DFT results

orthorhombic dizinc titanate (Zn₂TiO₄) [Imma] by HISS → computed lowest direct band-gap energy E_dir 4.274 eV; vs measured: Zn2TiO4 (cubic inverse spinel, Fd-3m): optical gap = 3.56 eV (direct Tauc plot, phase assigned within multiphase powder, diffuse reflectance Tauc plot)